Calculated properties

crystal & symmetry & functional & result \\
\hline
CNV4 & C2/m, #12 & DFT (r2SCAN) & nearest neighbours (V–N) 2.00 Å; nearest neighbours (V–C) 2.01 Å \\
LaNi2O4 & C2/c, #15 & hybrid DFT (HSE06) & computed least direct gap 2.09 eV \\